We ran r2SCAN on AgAlSi3O8 (P-1) and found that its elastic modulus c45 is 10.1 GPa, its elastic modulus c46 is -7.8 GPa and its elastic modulus c56 is -2.8 GPa.
When cubic Bi₄Cu₃La₃ (I4̄3d) is calculated with r2SCAN, of the electrons alone, at long wavelengths, the birefringence δ is 0.000 and the optical refractive index is 5.042.
We ran r2SCAN on tetragonal Cu₂BiPrO₂S₂ (P4mm) and found that its Pr 5d orbital occupancy per atom is 1.4, its centroid of the occupied Pr 5d PDOS (E_VBM = 0) is -4.16 eV, its Bi 6s orbital occupancy per atom is 1.8, its centroid of the occupied Bi 6s PDOS (E_VBM = 0) is -9.80 eV, its Bi 6p orbital occupancy per atom is 1.4 and its centroid of the occupied Bi 6p PDOS (E_VBM = 0) is -5.03 eV.
When tetragonal La₂BaSb₂ (P4/mbm) is calculated with r2SCAN, the density ρ is 6.16 g cm⁻³, the E_hull (compound itself excluded from the hull) is 115 meV/atom, the E_coh is 4.17 eV/atom and the total DOS at the Fermi energy is 0.77 per eV per atom.
When tetragonal Pt₄MgSr₂Ge₃ (P4̄m2) is calculated with r2SCAN, the density of states at the Fermi level with spin-orbit coupling is 0.51 per eV per atom.
We ran r2SCAN+rVV10 on the (310) surface of La4ThSbTe4 (I4/m) and found that its work function Φ is 3.12 eV.
We ran r2SCAN on interstitial O at the NiSi(100)/Si(111) interface (1.3×10¹⁴ per cm²) (remark: another sort of site lies lower; an idealized interface; this method failed its lab check) and found that its Schottky barrier height change for electrons relative to the clean interface is 0.02 eV.
We ran r2SCAN+rVV10 on a-Ga–Te–Se (17 at.% Ga, 77 at.% Te and 6 at.% Se) (remark: a learned potential made the glass) and found that its density ρ is 5.49 g cm⁻³.
When monoclinic HfMnSr₂O₆ (C2/m) is calculated with r2SCAN+U, the modulus of the manganese nuclear quadrupole coupling e²Qq/h is 0.791 MHz, the highest pure quadrupole resonance frequency of manganese is 0.223 MHz, the principal EFG component V_zz at the Hf site is 1.14 ×10²¹ V/m², the η of the EFG at Hf is 0.45, the modulus of the hafnium nuclear quadrupole coupling e²Qq/h is 92.6 MHz and the highest pure quadrupole resonance frequency of hafnium is 19.4 MHz.
We ran MS-PBEl on trigonal Y₃As₂Bi (P3̄m1) (P3m1 order with 17% unlike pairs) (remark: doubtful: a label or description may not fit the structure that was computed) and found that its near-Fermi-level density of states (DOS, window half-width ≈ 0.4 eV) is 0.157 states/eV per atom.
We ran r2SCAN+rVV10 on tetragonal Cd₃HgTe₄ (I4̄2m) and found that its bulk modulus K is 43 GPa.
When monoclinic Bi₂Sn₂InTl (Cm) is calculated with HSE06 (remark: doubtful), the near-Fermi-level density of states (DOS, window half-width ≈ 0.4 eV) is 0.421 states/eV per atom.
When a film of P4/mmm FePt(100) on P2₁/c LaTaO₄(001) is calculated with r2SCAN+rVV10 (remark: this method failed a lab check: work of separation), the ideal work of separation (W_sep) is 1.22 J/m2.
We ran r2SCAN on Hf2SnC MAX phase (P63/mmc) and found that its reflectivity at 450 nm is 49 %, its reflectivity at 550 nm is 46 %, its reflectivity at 633 nm is 47 % and its reflectivity at 650 nm is 47 %.
We ran r2SCAN+U on rhombohedral CoSiB₂O₆ (R3̄) and found that its O 2p orbital occupancy per atom is 5.0 and its centroid of the occupied O 2p PDOS (E_VBM = 0) is -3.75 eV.
When rhombohedral Sc₈P₃NS₄ (R3̄m) is calculated with r2SCAN, the interband ε_2 at 3 eV is 6.7 and the interband ε_2 at 5 eV is 7.8.
We ran r2SCAN+rVV10 on Cd3ZnBr8 (R-3m) and found that its cell volume per atom is 27.9 Å^3/atom.
When orthorhombic SnGaY₂Ge (Pmmn) is calculated with r2SCAN, the optical absorption per unit volume of a small spherical particle in water between 400 and 700 nm is 14 μm²/μm³ and the optical absorption per unit volume of a small spherical particle in water between 700 and 1350 nm is 4.8 μm²/μm³.
When F-43m CuI(110) on R-3c Al2O3(0001) is calculated with r2SCAN+rVV10 with HSE06 band edges, the ΔE_v (film relative to the substrate) is 2.38 eV and the ΔE_c (film relative to the substrate) is -3.26 eV.
We ran r2SCAN+rVV10 with HSE06 band edges on a Fm3̄m SrSe(100)/R3̄c Ga₂O₃(101̄1) junction and found that its ΔE_v (film relative to the substrate) is 2.48 eV and its ΔE_c (film relative to the substrate) is 0.78 eV.
We ran r2SCAN+rVV10 on monoclinic V₂O₅ (C2/m) (at 300 K) and found that its v_median of heat carriers along the axis of largest κ is 3.2 km/s and its median relaxation time τ of the heat carriers in the direction of maximum thermal conductivity is 5.5 ps.
We ran SCAN+rVV10 on cubic InPdZr₆ (Pm3̄) and found that its cell volume per atom is 21.1 Å^3/atom.
When tetragonal CoLaSb₂ (P4/nmm) is calculated with r2SCAN, the frequency of the lowest Γ-point optical mode (negative values denote imaginary frequencies) is 57.92 1/cm.
When Hf3Co6Al2 (Im-3m) is calculated with r2SCAN+SOC, the orbital moment of Hf for a-axis magnetisation is -0.024 μ_B and the orbital moment of Co for a-axis magnetisation is 0.068 μ_B.